Computed values

BeGeAsP [No. 24], holes in the valence band | r2SCAN + spin-orbit coupling (remark: The undoped crystal's own electrons and holes change the coefficient by 10 μV/K or more up to 10¹⁸ per cm³ at 900 K, and the second set's often at heavier doping and lower temperature too. Those values hang on the gap, and on giving electrons and holes the same relaxation time. r2SCAN usually makes a gap too narrow. HSE06 gives these bands a gap of 1.32 eV) | highest power factor over relaxation time (with a coefficient of at least 100 microvolt per K, 300 K) 8.6 ×10¹⁰ W/(m K² s) | highest power factor over relaxation time (with a coefficient of at least 100 microvolt per K, 600 K) 34 ×10¹⁰ W/(m K² s)
CuSi2P3 [Imm2], electrons | HSE06 + spin-orbit coupling | highest power factor over relaxation time (with a coefficient of at least 100 microvolt per K, 300 K) 8.0 ×10¹⁰ W/(m K² s) | highest power factor over relaxation time (with a coefficient of at least 100 microvolt per K, 600 K) 36 ×10¹⁰ W/(m K² s)
AlGeS [R-3m], electrons | HSE06 + spin-orbit coupling | highest power factor over relaxation time (300 K) 15 ×10¹⁰ W/(m K² s) | highest power factor over relaxation time (600 K) 41 ×10¹⁰ W/(m K² s) | highest power factor over relaxation time (900 K) 79 ×10¹⁰ W/(m K² s)
Li4Be3(PO4)3Cl sodalite, conduction electrons | r2SCAN + spin-orbit coupling | highest power factor over relaxation time (600 K) 8.7 ×10¹⁰ W/(m K² s) | highest power factor over relaxation time (900 K) 16 ×10¹⁰ W/(m K² s)
Zn2GeF6 [No. 162], conduction electrons | HSE06 + spin-orbit coupling | highest power factor over relaxation time (300 K) 3.3 ×10¹⁰ W/(m K² s) | highest power factor over relaxation time (600 K) 9.1 ×10¹⁰ W/(m K² s) | highest power factor over relaxation time (900 K) 19 ×10¹⁰ W/(m K² s)
BaAl2(P2O7)2 [P-1], electrons | HSE06 + spin-orbit coupling | highest power factor over relaxation time (300 K) 3.2 ×10¹⁰ W/(m K² s) | highest power factor over relaxation time (600 K) 8.0 ×10¹⁰ W/(m K² s) | highest power factor over relaxation time (900 K) 12 ×10¹⁰ W/(m K² s)
Ag3Ga(PO4)2 [No. 12], conduction electrons | r2SCAN + spin-orbit coupling | highest power factor over relaxation time (300 K) 3.0 ×10¹⁰ W/(m K² s) | highest power factor over relaxation time (600 K) 8.1 ×10¹⁰ W/(m K² s) | highest power factor over relaxation time (900 K) 14 ×10¹⁰ W/(m K² s)
Zr2Pd2InBi [No. 122], holes in the valence band | HSE06 + spin-orbit coupling | highest power factor over relaxation time (300 K) 10 ×10¹⁰ W/(m K² s) | highest power factor over relaxation time (600 K) 29 ×10¹⁰ W/(m K² s) | highest power factor over relaxation time (900 K) 45 ×10¹⁰ W/(m K² s)